Computed values

When holes in BaY2PdO5 in P4/mbm is calculated with HSE06 with spin–orbit coupling, the thermopower at 600 K for a doping level of 1e+18 cm⁻³ is 812 μV K⁻¹, the thermopower at 600 K for a doping level of 1e+19 cm⁻³ is 614 μV K⁻¹, the thermopower at 600 K for a doping level of 1e+20 cm⁻³ is 417 μV K⁻¹ and the thermopower at 600 K for a doping level of 1e+21 cm⁻³ is 227 μV K⁻¹.

We ran HSE06 with spin–orbit coupling on holes in the valence band of SrRh$_2$B$_2$ in Fddd and found that its thermopower at 600 K for a doping level of 1e+18 cm⁻³ is 14 μV K⁻¹, its thermopower at 600 K for a doping level of 1e+19 cm⁻³ is 14 μV K⁻¹, its thermopower at 600 K for a doping level of 1e+20 cm⁻³ is 16 μV K⁻¹ and its thermopower at 600 K for a doping level of 1e+21 cm⁻³ is 34 μV K⁻¹.

When holes in the valence band of LiGaMo$_2$O$_8$ in P-1 is calculated with HSE06 with spin–orbit coupling (remark: The holes are so heavy that they may hop rather than move in bands, which the calculation assumes), the thermopower at 600 K for a doping level of 1e+18 cm⁻³ is 831 μV K⁻¹, the thermopower at 600 K for a doping level of 1e+19 cm⁻³ is 633 μV K⁻¹, the thermopower at 600 K for a doping level of 1e+20 cm⁻³ is 435 μV K⁻¹ and the thermopower at 600 K for a doping level of 1e+21 cm⁻³ is 240 μV K⁻¹.

When mobile electrons in Ag$_2$BeSiS$_4$ in I-4 is calculated with HSE06 with spin–orbit coupling, the thermopower at 600 K for a doping level of 1e+18 cm⁻³ is -435 μV K⁻¹, the thermopower at 600 K for a doping level of 1e+19 cm⁻³ is -247 μV K⁻¹ and the thermopower at 600 K for a doping level of 1e+20 cm⁻³ is -116 μV K⁻¹.

When electrons in Bi2GeS4 in R-3m is calculated with HSE06 with spin–orbit coupling, the thermopower at 600 K for a doping level of 1e+18 cm⁻³ is -456 μV K⁻¹, the thermopower at 600 K for a doping level of 1e+19 cm⁻³ is -267 μV K⁻¹ and the thermopower at 600 K for a doping level of 1e+20 cm⁻³ is -107 μV K⁻¹.

We ran HSE06 with spin–orbit coupling on mobile electrons in La$_3$CuGeS$_7$ in P6$_3$ and found that its thermopower at 600 K for a doping level of 1e+18 cm⁻³ is -607 μV K⁻¹, its thermopower at 600 K for a doping level of 1e+19 cm⁻³ is -409 μV K⁻¹, its thermopower at 600 K for a doping level of 1e+20 cm⁻³ is -216 μV K⁻¹ and its thermopower at 600 K for a doping level of 1e+21 cm⁻³ is -64 μV K⁻¹.

We ran r2SCAN with spin–orbit coupling on mobile electrons in Sr$_4$ZrN$_4$ in P-1 and found that its thermopower at 600 K for a doping level of 1e+18 cm⁻³ is -470 μV K⁻¹, its thermopower at 600 K for a doping level of 1e+19 cm⁻³ is -275 μV K⁻¹ and its thermopower at 600 K for a doping level of 1e+20 cm⁻³ is -110 μV K⁻¹.

When holes in Zn2TeSe in P3m1 is calculated with r2SCAN with spin–orbit coupling (remark: The undoped crystal's own electrons and holes change the coefficient by 10 μV/K or more up to 10¹⁸ per cm³ at 900 K, and the second set's often at heavier doping and lower temperature too. Those values hang on the gap, and on giving electrons and holes the same relaxation time. r2SCAN usually makes a gap too narrow. HSE06 gives these bands a gap of 1.21 eV), the thermopower at 600 K for a doping level of 1e+18 cm⁻³ is 495 μV K⁻¹, the thermopower at 600 K for a doping level of 1e+19 cm⁻³ is 302 μV K⁻¹, the thermopower at 600 K for a doping level of 1e+20 cm⁻³ is 138 μV K⁻¹ and the thermopower at 600 K for a doping level of 1e+21 cm⁻³ is 50 μV K⁻¹.

We ran HSE06 with spin–orbit coupling on holes in IrSi3P3 in P21 and found that its thermopower at 600 K for a doping level of 1e+18 cm⁻³ is 680 μV K⁻¹, its thermopower at 600 K for a doping level of 1e+19 cm⁻³ is 482 μV K⁻¹, its thermopower at 600 K for a doping level of 1e+20 cm⁻³ is 286 μV K⁻¹ and its thermopower at 600 K for a doping level of 1e+21 cm⁻³ is 107 μV K⁻¹.

We ran r2SCAN with spin–orbit coupling on mobile electrons in YAlO$_3$ perovskite and found that its thermopower at 600 K for a doping level of 1e+18 cm⁻³ is -714 μV K⁻¹, its thermopower at 600 K for a doping level of 1e+19 cm⁻³ is -516 μV K⁻¹, its thermopower at 600 K for a doping level of 1e+20 cm⁻³ is -319 μV K⁻¹ and its thermopower at 600 K for a doping level of 1e+21 cm⁻³ is -142 μV K⁻¹.

We ran HSE06 with spin–orbit coupling on holes in the valence band of TiPtSi in F-43m and found that its thermopower at 600 K for a doping level of 1e+18 cm⁻³ is 714 μV K⁻¹, its thermopower at 600 K for a doping level of 1e+19 cm⁻³ is 516 μV K⁻¹, its thermopower at 600 K for a doping level of 1e+20 cm⁻³ is 320 μV K⁻¹ and its thermopower at 600 K for a doping level of 1e+21 cm⁻³ is 144 μV K⁻¹.

We ran r2SCAN with spin–orbit coupling on electrons in cubic CsCdCl3 in Pm-3m and found that its thermopower at 600 K for a doping level of 1e+18 cm⁻³ is -418 μV K⁻¹, its thermopower at 600 K for a doping level of 1e+19 cm⁻³ is -226 μV K⁻¹ and its thermopower at 600 K for a doping level of 1e+20 cm⁻³ is -77 μV K⁻¹.

When mobile electrons in LiYbAlF$_6$ in P-31c is calculated with r2SCAN with spin–orbit coupling (remark: The undoped crystal's own electrons and holes change the coefficient by 10 μV/K or more up to 10²⁰ per cm³ at 300 K, up to 10²⁰ at 600 K and up to 10²⁰ at 900 K, and the second set's often at heavier doping and lower temperature too. Those values hang on the overlap, and on giving electrons and holes the same relaxation time. r2SCAN can close a real gap), the thermopower at 600 K for a doping level of 1e+18 cm⁻³ is -51 μV K⁻¹, the thermopower at 600 K for a doping level of 1e+19 cm⁻³ is -51 μV K⁻¹, the thermopower at 600 K for a doping level of 1e+20 cm⁻³ is -50 μV K⁻¹ and the thermopower at 600 K for a doping level of 1e+21 cm⁻³ is -35 μV K⁻¹.

When holes in the valence band of Sr$_7$W$_4$O$_{19}$ in C2/m is calculated with r2SCAN with spin–orbit coupling (remark: The holes are so heavy that they may hop rather than move in bands, which the calculation assumes), the thermopower at 600 K for a doping level of 1e+18 cm⁻³ is 830 μV K⁻¹, the thermopower at 600 K for a doping level of 1e+19 cm⁻³ is 632 μV K⁻¹, the thermopower at 600 K for a doping level of 1e+20 cm⁻³ is 434 μV K⁻¹ and the thermopower at 600 K for a doping level of 1e+21 cm⁻³ is 235 μV K⁻¹.

When mobile electrons in CaTi(SO$_4$)$_3$ in R3c is calculated with HSE06 with spin–orbit coupling (remark: The electrons are so heavy that they may hop rather than move in bands, which the calculation assumes), the thermopower at 600 K for a doping level of 1e+18 cm⁻³ is -786 μV K⁻¹, the thermopower at 600 K for a doping level of 1e+19 cm⁻³ is -588 μV K⁻¹, the thermopower at 600 K for a doping level of 1e+20 cm⁻³ is -389 μV K⁻¹ and the thermopower at 600 K for a doping level of 1e+21 cm⁻³ is -188 μV K⁻¹.

We ran HSE06 with spin–orbit coupling on mobile electrons in orthorhombic CdP$_2$ and found that its thermopower at 600 K for a doping level of 1e+18 cm⁻³ is -627 μV K⁻¹, its thermopower at 600 K for a doping level of 1e+19 cm⁻³ is -430 μV K⁻¹, its thermopower at 600 K for a doping level of 1e+20 cm⁻³ is -239 μV K⁻¹ and its thermopower at 600 K for a doping level of 1e+21 cm⁻³ is -82 μV K⁻¹.